Computed values

Within DFT-HSE06, Mg3Ag12Al (space group P4/mmm) is found to have an electronic density of states near the Fermi level (within about 0.4 eV) of 0.263 states/eV per atom.
Within DFT-PBEsol, the point defect Pb_In (site 2 of 2) in monoclinic SnIn₂Ni₆Sb (space group P2) (substituted fraction x = 1/6) is found to have an electronic density of states near the Fermi level (within about 0.4 eV) of 0.601 states/eV per atom.
The point defect Fe_Ni in trigonal NiPdK₂H₆ (space group P-3m1) (substituted fraction x = 1/6) was studied in HISS, where its electronic density of states near the Fermi level (within about 0.4 eV) equals 0.005 states/eV per atom, its M_tot per cell equals 2 μB and its maximum local spin moment equals 3.110 μB.
orthorhombic GaAlAu₄Y₆ (space group Pmmm) was studied in DFT-r2SCAN, where its electronic density of states near the Fermi level (within about 0.4 eV) equals 0.526 states/eV per atom and its relative energy E_rel (reference: I4/mmm ordering) equals -3.478 meV per atom.
tetragonal In₂Co (space group I4/mcm) was studied in DFT-r2SCAN (remark: doubtful), where its electronic density of states near the Fermi level (within about 0.4 eV) equals 0.642 states/eV per atom, its Voigt–Reuss–Hill shear modulus equals 53.39 GPa, its polycrystalline Young's modulus (Hill) equals 136.3 GPa, its C11 equals 159.9 GPa, its C12 equals 65.82 GPa and its C13 equals 59.32 GPa.
Within SCAN, Pd2AuTl (space group P42/mmc) is found to have an electronic density of states near the Fermi level (within about 0.4 eV) of 0.363 states/eV per atom.
cubic GaTi₃N₄ (space group Pm-3m) was studied in DFT-HSE06, where its electronic density of states near the Fermi level (within about 0.4 eV) equals 0.313 states/eV per atom.
Within vdW-DF2, VW3Pd2 (space group P4mm) is found to have an electronic density of states near the Fermi level (within about 0.4 eV) of 0.871 states/eV per atom.